Calculations on Sr₂Tc₂Si₂C (space group C2/m, No. 12) with r2SCAN yield a convex hull distance ΔE_hull of 0.0 meV/atom, a cohesive energy of 5.16 eV atom⁻¹, a density of states at the Fermi level of 0.57 per eV per atom, a γ_band of 9.45 mJ/(mol K²) and a ρ of 5.11 g/cm3.
Calculations on In4Se5S (space group C2/m) with r2SCAN+rVV10 yield a convex hull distance ΔE_hull of 65 meV/atom, a cohesive energy of 3.34 eV atom⁻¹, a density of states at the Fermi level of 0.008 per eV per atom, a γ_band of 0.2 mJ/(mol K²) and a ρ of 5.86 g/cm3.
With r2SCAN, we obtain for NbCrB₂ (space group Amm2, No. 38) a convex hull distance ΔE_hull of 97 meV/atom, a cohesive energy of 6.12 eV atom⁻¹, a density of states at the Fermi level of 0.51 per eV per atom, a γ_band of 4.76 mJ/(mol K²) and a ρ of 6.99 g/cm3.
With r2SCAN, we obtain for Mg₆AuGa (space group I4/mmm, No. 139) a convex hull distance ΔE_hull of 98 meV/atom, a cohesive energy of 2.25 eV atom⁻¹, a density of states at the Fermi level of 0.34 per eV per atom, a γ_band of 6.40 mJ/(mol K²), a ρ of 4.29 g/cm3 and a formation energy E_f calculated with spin–orbit coupling (SOC) of -0.185 eV atom⁻¹.
With r2SCAN, we obtain for Sc₄SnC₂Sb (space group P6̄m2, No. 187) a convex hull distance ΔE_hull of 12 meV/atom, a cohesive energy of 5.47 eV atom⁻¹, a density of states at the Fermi level of 0.40 per eV per atom, a γ_band of 7.52 mJ/(mol K²), a ρ of 5.09 g/cm3 and a formation energy E_f calculated with spin–orbit coupling (SOC) of -0.829 eV atom⁻¹.
With r2SCAN, we obtain for Ho₂Au₂In (space group P4/mbm, No. 127) (remark: 4f levels left out) a convex hull distance ΔE_hull of 0.0 meV/atom, a density of states at the Fermi level of 0.58 per eV per atom, a γ_band of 6.90 mJ/(mol K²), a ρ of 12.18 g/cm3 and a formation energy E_f calculated with spin–orbit coupling (SOC) of -0.940 eV atom⁻¹.
With r2SCAN, we obtain for TiNi4Si2 (space group P42/mnm) a convex hull distance ΔE_hull of 109 meV/atom, a cohesive energy of 5.22 eV atom⁻¹, a density of states at the Fermi level of 0.66 per eV per atom, a γ_band of 10.92 mJ/(mol K²) and a ρ of 6.75 g/cm3.
With r2SCAN, we obtain for Ta₃ZnN (space group Cmcm, No. 63) a convex hull distance ΔE_hull of 80 meV/atom, a cohesive energy of 6.65 eV atom⁻¹, a density of states at the Fermi level of 0.34 per eV per atom, a γ_band of 4.00 mJ/(mol K²), a ρ of 14.6 g/cm3 and a formation energy E_f calculated with spin–orbit coupling (SOC) of -0.631 eV atom⁻¹.